We ran r²SCAN on a-SiLaAlON (19 at.% Si, 15.3 at.% La, 3 at.% Al, 57 at.% O and 5.6 at.% N) (remark: a learned potential made the glass) and found that its formation energy per atom (ΔEf) is -3.106 eV atom⁻¹.

We ran r²SCAN on a-SiSrON (29.6 at.% Si, 8.4 at.% Sr, 50.9 at.% O and 11.2 at.% N) (remark: a learned potential made the glass) and found that its formation energy per atom (ΔEf) is -2.639 eV atom⁻¹.

We ran r2SCAN+D3 on amorphous Ge22Si18Se60 (remark: a learned potential made the glass) and found that its formation energy per atom (ΔEf) is -0.282 eV atom⁻¹.

When a-S-Se-Ge (22.1 at.% Se and 21 at.% Ge, balance S) is calculated with r2SCAN+D3 (remark: a learned potential made the glass), the formation energy per atom (ΔEf) is -0.135 eV atom⁻¹.

We ran r²SCAN on amorphous silicon yttrium titanium oxide (Y/(Si+Y+Ti) = 0.37, Ti/(Si+Y+Ti) = 0.05) (remark: a learned potential made the glass) and found that its formation energy per atom (ΔEf) is -3.249 eV atom⁻¹.

We ran r²SCAN on amorphous silicon aluminum scandium oxide (Al/(Si+Al+Sc) = 0.31, Sc/(Si+Al+Sc) = 0.28) (remark: a learned potential made the glass) and found that its formation energy per atom (ΔEf) is -3.176 eV atom⁻¹.

When amorphous silicon yttrium oxide (Y/(Si+Y) = 0.31) is calculated with r²SCAN (remark: a learned potential made the glass), the formation energy per atom (ΔEf) is -3.164 eV atom⁻¹.